First-principles data

When GaBi (P4/nmm) is calculated with r²SCAN+rVV10, the unscreened free-carrier plasma energy ħω_p is 7.52 eV, the lowest unscreened intraband plasma energy over electric-field directions is 3.35 eV, the lowest-energy plasmon is 14.25 eV, the localized surface plasmon resonance quality factor −ε1/ε2 at 633 nm is 0.34, the total solar absorptance of an opaque surface is 27 % and the light transmittance τv of a 10 nm layer is 14 %. We ran r2SCAN meta-GGA on Cu3Te2 (P4mm) and found that its unscreened free-carrier plasma energy ħω_p is 3.77 eV, its lowest unscreened intraband plasma energy over electric-field directions is 2.88 eV, its lowest-energy plasmon is 1.74 eV, its energy width of the transparent range above the plasmon is 0.00 eV, its total solar absorptance of an opaque surface is 55 % and its light transmittance τv of a 10 nm layer is 47 %. We ran r2SCAN meta-GGA on Ta3In (P4/mmm) and found that its unscreened free-carrier plasma energy ħω_p is 3.93 eV, its lowest unscreened intraband plasma energy over electric-field directions is 3.12 eV, its lowest-energy plasmon is 19.98 eV, its total solar absorptance of an opaque surface is 44 %, its light transmittance τv of a 10 nm layer is 22 % and its hyperbolic bandwidth is 0.00 eV. We ran r2SCAN meta-GGA on Sc3NbRh4 (P4/mmm) and found that its unscreened free-carrier plasma energy ħω_p is 4.58 eV, its lowest unscreened intraband plasma energy over electric-field directions is 4.06 eV, its lowest-energy plasmon is 11.01 eV, its localized surface plasmon resonance quality factor −ε1/ε2 at 633 nm is 0.34, its total solar absorptance of an opaque surface is 40 % and its light transmittance τv of a 10 nm layer is 35 %. When Ag5ZnSb (P4/mmm) is calculated with r2SCAN meta-GGA, the unscreened free-carrier plasma energy ħω_p is 6.97 eV, the lowest unscreened intraband plasma energy over electric-field directions is 6.84 eV, the lowest-energy plasmon is 8.51 eV, the localized surface plasmon resonance quality factor −ε1/ε2 at 633 nm is 1.8, the total solar absorptance of an opaque surface is 21 % and the light transmittance τv of a 10 nm layer is 36 %. We ran r2SCAN meta-GGA on BaLaAu10 (Pmmm) and found that its unscreened free-carrier plasma energy ħω_p is 4.85 eV, its lowest unscreened intraband plasma energy over electric-field directions is 3.54 eV, its localized surface plasmon resonance quality factor −ε1/ε2 at 633 nm is 0.67, its total solar absorptance of an opaque surface is 36 %, its light transmittance τv of a 10 nm layer is 47 % and its hyperbolic bandwidth is 0.00 eV. We ran r2SCAN meta-GGA on MgHf2Ir2 (P4/mbm) and found that its unscreened free-carrier plasma energy ħω_p is 4.36 eV, its lowest unscreened intraband plasma energy over electric-field directions is 3.43 eV, its lowest-energy plasmon is 14.15 eV, its total solar absorptance of an opaque surface is 46 %, its light transmittance τv of a 10 nm layer is 30 % and its hyperbolic bandwidth is 0.00 eV. We ran r2SCAN meta-GGA on TiMoCrMn (F-43m) and found that its unscreened free-carrier plasma energy ħω_p is 5.04 eV, its lowest-energy plasmon is 10.81 eV, its total solar absorptance of an opaque surface is 38 %, its light transmittance τv of a 10 nm layer is 10 % and its average interband ε₂ between 800 and 2500 nm is 34.